r²SCAN+rVV10 gives amorphous Hf58Al42 oxide (remark: a learned potential made the glass) a mass density ρ$_m$ of 7.508 g/cc, an E of 155.589 GPa, an average cation coordination number of 5.826, a bond length averaged over all bonds of 2.012 Å and an energy of formation of -3.533 eV per atom.
r²SCAN gives monoclinic Ir$_2$NiSe$_4$ (space group C2/m) a mass per unit volume of 9.860 g/cc, a ⟨d$_{NN}$⟩ of 2.490 Å, a lattice parameter a of 12.33 Å, a length of lattice vector b of 3.736 Å, a lattice constant c of 6.440 Å and a lattice parameter β (conventional cell) of 120.5 degrees.
r²SCAN predicts that tetragonal Al$_2$LiMn (space group P4/mmm) has a mass per unit volume of 3.31 g/cc and a DOS at the Fermi level of 0.375 per eV per atom.
rev-vdW-DF2 predicts that Ac2Ga2Te (space group R-3m) has a mass per unit volume of 7.86 g/cc, an energy above the convex hull of competing phases of -46 meV per atom and a DOS at the Fermi level of 0.29 per eV per atom.
r²SCAN gives tetragonal C$_2$Sc$_2$Zn (space group I4/mmm) a mass per unit volume of 4.32 g/cc, an energy above the convex hull of competing phases of 124 meV per atom, an atomization energy per atom of 5.35 eV per atom and a DOS at the Fermi level of 0.35 per eV per atom.
r²SCAN+rVV10 predicts that triclinic Ag$_4$Se$_2$Te (space group P1) has a mass per unit volume of 7.61 g/cc, an energy above the convex hull of competing phases of 47 meV per atom and an atomization energy per atom of 3.00 eV per atom.
r²SCAN gives tetragonal CoMn$_2$Zn (space group P4/nmm) a mass per unit volume of 7.45 g/cc, an energy above the convex hull of competing phases of -1 meV per atom, an atomization energy per atom of 3.35 eV per atom and a DOS at the Fermi level of 0.20 per eV per atom.
r²SCAN gives MgIrSb (space group F-43m) a mass per unit volume of 9.35 g/cc, an energy above the convex hull of competing phases of 12 meV per atom, an atomization energy per atom of 4.24 eV per atom and a DOS at the Fermi level of 0.57 per eV per atom.
r²SCAN predicts that Fe6Ir2GaGe3 (space group I-4m2) has a mass per unit volume of 10.85 g/cc, an atomization energy per atom of 4.79 eV per atom and a DOS at the Fermi level of 0.554 per eV per atom.
r²SCAN+rVV10 predicts that amorphous 79.5SiO$_2$-16.3Al$_2$O$_3$-4.2P$_2$O$_5$ (mol%) (remark: a learned potential made the glass) has a mass density ρ$_m$ of 2.307 g/cc, an E of 68.892 GPa, an average cation coordination number of 4.019, a bond length averaged over all bonds of 1.649 Å and an energy of formation of -2.943 eV per atom.
r²SCAN gives orthorhombic CPd$_2$ (space group Cmcm) a mass per unit volume of 9.61 g/cc, an energy above the convex hull of competing phases of 96 meV per atom, an atomization energy per atom of 5.18 eV per atom and a DOS at the Fermi level of 1.10 per eV per atom.
r²SCAN gives In7Ge3 (space group P21/m) a mass per unit volume of 6.63 g/cc, an atomization energy per atom of 2.82 eV per atom and a DOS at the Fermi level of 0.33 per eV per atom.
HSE predicts that rhombohedral CdO$_3$Pb (space group R-3) has a mass per unit volume of 8.717 g/cc, a ⟨d$_{NN}$⟩ of 2.158 Å, a lattice parameter a of 5.659 Å, a lattice constant c of 15.15 Å and a Pb-site bond length averaged over the 6 nearest neighbours of 2.182 Å.
r²SCAN gives tetragonal Al$_2$NiO$_4$ (space group P4$_1$22) a mass per unit volume of 4.53 g/cc, an energy above the convex hull of competing phases of -12 meV per atom and an atomization energy per atom of 6.02 eV per atom. In experiments on Al2NiO4 (spinel, Fd-3m), the density is 4.45 g/cm³.
r²SCAN predicts that Sc2Pd3Ga (space group P-3m1) has a mass per unit volume of 7.99 g/cc, an energy above the convex hull of competing phases of 24 meV per atom, an atomization energy per atom of 4.74 eV per atom and a DOS at the Fermi level of 0.54 per eV per atom.
r²SCAN predicts that α-AgGaO$_2$ (space group R-3m) has a mass per unit volume of 7.27 g/cc, an energy above the convex hull of competing phases of -63 meV per atom and an atomization energy per atom of 4.27 eV per atom.
r²SCAN+rVV10 gives amorphous As$_{26}$Ge$_{21}$Te$_{43}$Se$_{10}$ (remark: a learned potential made the glass) a dens. of 5.17 g/cc.
r²SCAN gives trigonal Au$_3$O$_4$V (space group P-3m1) a mass per unit volume of 8.11 g/cc and an energy above the convex hull of competing phases of 181 meV per atom.
r²SCAN+rVV10 gives amorphous 41.9Al$_2$O$_3$-29.1La$_2$O$_3$-29.1BaO (mol%) (remark: a learned potential made the glass) a mass density ρ$_m$ of 4.798 g/cc, an E of 79.610 GPa, an average cation coordination number of 5.533, a bond length averaged over all bonds of 2.294 Å and an energy of formation of -3.415 eV per atom.
r²SCAN predicts that LaMgAuAg (space group R3m) has a mass per unit volume of 8.209 g/cc, a ⟨d$_{NN}$⟩ of 2.904 Å, a lattice parameter a of 4.776 Å, a lattice constant c of 14.38 Å and a La-site bond length averaged over the 14 nearest neighbours of 3.395 Å.
r²SCAN predicts that monoclinic Mn$_2$Ni$_3$Si$_3$ (space group P2$_1$/m) has a mass per unit volume of 6.39 g/cc, an energy above the convex hull of competing phases of 59 meV per atom, an atomization energy per atom of 4.76 eV per atom and a DOS at the Fermi level of 0.35 per eV per atom.
rev-vdW-DF2 gives LaSnSe (space group P4/nmm) a mass per unit volume of 6.62 g/cc, an energy above the convex hull of competing phases of 36 meV per atom and a DOS at the Fermi level of 0.57 per eV per atom.
r²SCAN gives orthorhombic B$_4$Ca (space group Pnma) a mass per unit volume of 2.81 g/cc, an energy above the convex hull of competing phases of 79 meV per atom and an atomization energy per atom of 5.76 eV per atom.
r²SCAN gives tetragonal Fe$_4$Ge$_6$Y (space group I-42m) a mass per unit volume of 7.35 g/cc.